TaBa2NaO5 (space group Immm, #71) by r2SCAN → formation energy -2.82 eV atom⁻¹
CaCl2·2H2O (space group Pbcn, #60) by r²SCAN+rVV10 → formation energy -1.67 eV atom⁻¹; vs experimental value: formation enthalpy = -335.5 kcal/mol for CaCl2(H2O)2 (single crystal, 298 K)